DFT results

Q: What does PBE0 give for B2 calcium monotelluride?
A: The cell volume (Z = 1) is 60.05 Å³.